According to r2SCAN meta-GGA, NbInSb [Fddd] has a DOS at E_F with SOC of 0.48 per eV per atom.

According to HSE06 hybrid DFT, Mg14CoAlO16 [P4/mmm] has a size of the largest magnetic moment inside any cobalt atomic sphere of 1.82 μ_B.

According to r2SCAN meta-GGA, nickelskutterudite (NiAs3) [Im-3] has a volume per atom of 18 Å³ per atom.

According to r2SCAN with HSE06 band edges, a magnesium-site vacancy in Ca2MgO3 [P-3m1] has a zero-phonon line energy E_ZPL for capture of an electron by the defect with charge -1 of 4.09 eV, a relaxation energy for electron capture in charge state -1 of 1.06 eV, a mean phonon energy E_ph for capture of an electron by the -1 charge state of 55 meV, a lower-bound estimate of the Huang–Rhys parameter S for electron trapping in charge state -1 of 19.3, a configuration-coordinate crossing-point barrier for electron capture by the -1 charge state of 2.17 eV and a photoluminescence peak energy for radiative recombination of a conduction-band electron with the defect in charge state -1 of 3.03 eV.

According to r2SCAN meta-GGA, Hf2FeAl [P4/mmm] has a Hf 5d orbital occupancy per atom of 3.2, a hafnium 5d band centre (filled states only, Fermi level at zero) of -2.44 eV, a Fe 3d orbital occupancy per atom of 6.8, an iron 3d band centre (filled states only, Fermi level at zero) of -1.99 eV, an Al 3p orbital occupancy per atom of 2.4 and an aluminum 3p band centre (filled states only, Fermi level at zero) of -3.07 eV.

According to HSE06 + spin-orbit coupling, mobile holes (h⁺) in ZnScGaO4 [R3m] has a thermoelectric power at room temperature and a carrier density of 1e+18 cm⁻³ of 690 μV K⁻¹, a thermoelectric power at room temperature and a carrier density of 1e+19 cm⁻³ of 492 μV K⁻¹, a thermoelectric power at room temperature and a carrier density of 1e+20 cm⁻³ of 295 μV K⁻¹ and a thermoelectric power at room temperature and a carrier density of 1e+21 cm⁻³ of 109 μV K⁻¹.

At the r2SCAN + spin-orbit coupling level, mobile holes (h⁺) in Sr(NH2)2 (strontium amide) [I4_1/amd] shows a thermoelectric power at room temperature and a carrier density of 1e+18 cm⁻³ of 718 μV K⁻¹, a thermoelectric power at room temperature and a carrier density of 1e+19 cm⁻³ of 520 μV K⁻¹, a thermoelectric power at room temperature and a carrier density of 1e+20 cm⁻³ of 325 μV K⁻¹ and a thermoelectric power at room temperature and a carrier density of 1e+21 cm⁻³ of 149 μV K⁻¹.

According to r2SCAN meta-GGA, La2Pd9Sn4 [P-3m1] has a mean atoms-in-molecules (AIM) basin volume for La of 21.4 Å^3, a mean atoms-in-molecules (AIM) basin volume for Pd of 19.8 Å^3 and a mean atoms-in-molecules (AIM) basin volume for Sn of 19.7 Å^3.